Simulation summary

When Al23O7 in C2/m is calculated with r2SCAN+rVV10, the elongation of the equilibrium crystal habit is 1.1, the flatness of the minimum-surface-energy crystal shape is 1.27, the relative area of the most exposed facet family in the Wulff construction is 29 %, the area-averaged γ of the equilibrium crystal shape (ECS) is 1.23 J/m², the formation energy at a particle size of 5 nm is -1.084 eV per atom and the Wulff crystal sphericity is 0.89.

When CaCu4P2 in P42/mnm is calculated with r2SCAN+rVV10, the elongation of the equilibrium crystal habit is 1, the flatness of the minimum-surface-energy crystal shape is 1.04, the area-averaged γ of the equilibrium crystal shape (ECS) is 1.273 J/m², the formation energy at a particle size of 5 nm is -0.379 eV per atom and the Wulff crystal sphericity is 0.95.